We ran HISS on cubic NbIrCuAl (space group F4̄3m) and found that its unit cell volume is 230.8 Å³ and its number of atoms in the cell is 16.
When BaSn2Bi (space group Cm) is calculated with r2SCAN+rVV10, the volume of the conventional unit cell is 1037 Å³ and the number of atoms in the cell is 32.
When Ti2CN4 (space group P-3m1) is calculated with DFT-PBEsol, the unit cell volume is 72.29 Å³ and the number of atoms in the cell is 7.
We ran DFT-r2SCAN on PdH (space group P42/mmc) and found that its unit cell volume (4 atoms) is 37.44 Å³.
When monoclinic SnZrBr₆ (space group C2/m) is calculated with vdW-DF, the volume of the conventional unit cell is 586.7 Å³ and the number of atoms in the cell is 16.
When SiSn (space group I-4m2) is calculated with PET-OMat-S (machine-learned potential), the cell volume is 87.87 Å³ and the number of formula units Z is 2.
When tetragonal AgZn₂AlO₄ (space group I4̄2m) is calculated with SevenNet-0 (machine-learned potential), the unit-cell volume is 203.7 Å³, the number of formula units Z is 2 and the volume per atom is 12.73 Å³.
We ran r2SCAN+rVV10 on V5Ru2Os (space group I4/mmm) and found that its unit cell volume (Z = 2) is 210.7 Å³ and its volume per atom is 13.17 Å³.
When tetragonal CuAl₄ (space group I4/mmm) is calculated with DFT-PBEsol, the unit-cell volume is 149.3 Å³ and the number of formula units Z is 2.
We ran OFR2 on Al4P3As (space group R3m) and found that its volume of the conventional unit cell (hexagonal axes) is 502.7 Å³ and its number of formula units Z is 3.
We ran r2SCAN+D4 on GeSe (space group P-3m1) and found that its unit cell volume (4 atoms) is 103.7 Å³.
When trigonal PbAg₂Se₂ (space group P3̄m1) is calculated with DFT-PBEsol, the unit cell volume is 118.0 Å³ and the number of formula units Z is 1.
We ran SevenNet-0 (machine-learned potential) on CdSO4 (space group Cmcm) and found that its volume of the unit cell (24 atoms) is 306.6 Å³ and its volume per atom is 12.77 Å³.
We ran DFT-PBE on alpha-quartz GeO₂ (space group P3₁21) and found that its unit cell volume is 129.6 Å³ and its number of formula units Z is 3.
We ran MACE-MPA-0 (machine-learned potential) on monoclinic Mg₅SnSTeSe₄ (space group Cm) and found that its cell volume V is 549.5 Å³, its number of formula units Z is 2 and its volume per atom is 22.90 Å³.
When monoclinic BaSnS₂ (space group P2₁/c) is calculated with r2SCAN0, the volume of the unit cell is 470.6 Å³ and the number of formula units Z is 4.
When tetragonal Ba₂Mg₃CdAs₄ (space group P4̄m2) is calculated with HSE06+D3, the volume of the conventional unit cell is 243.1 Å³, the number of formula units Z is 1 and the volume per atom is 24.31 Å³.
We ran SevenNet-0 (machine-learned potential) on Co2NiRu5 (space group I4/mmm) and found that its conventional cell volume is 202.7 Å³, its number of formula units Z is 2 and its volume per atom is 12.67 Å³.
We ran DFT-r2SCAN on monoclinic Mn₂Al₅Cd₇ (space group C2) and found that its unit cell volume is 536.2 Å³, its number of atoms in the cell is 28 and its volume per atom is 19.15 Å³.
When orthorhombic Mn₂Pd₅Au (space group Pbam) is calculated with DFT-r2SCAN, the unit cell volume (16 atoms) is 242.6 Å³.
We ran PET-OMat-S (machine-learned potential) on tetragonal Ca₂TiCrO₆ (space group P4/mmm) and found that its unit-cell volume is 114.2 Å³ and its number of formula units Z is 1.
When ZnBe3Te4 (space group Pmn21) is calculated with DFT-HSE06, the volume of the unit cell is 381.8 Å³ and the number of formula units Z is 2.
When ThCo3 (space group Cmcm) is calculated with DFT-r2SCAN, the unit cell volume (Z = 4) is 258.1 Å³.
When trigonal Na₂ThCl₆ (space group P3̄1m) is calculated with PET-OMat-S+D3(BJ) (machine-learned potential), the conventional cell volume (9 atoms) is 254.0 Å³ and the volume per atom is 28.22 Å³.